We ran DFT-PBE on Hf3V2CN4 (No. 160) and found that its unit cell volume (hexagonal axes, Z = 3) is 324.3 Å³ and its volume per atom is 10.81 Å³.